With r²SCAN+U, we obtain for SrCu3Ge4O12 in Im-3 a bulk modulus B0 of 230 GPa.
Calculations on Pd16CdSi15 (palladium cadmium silicide) in Cm with DFT (r2SCAN) yield a bulk modulus B0 of 157 GPa.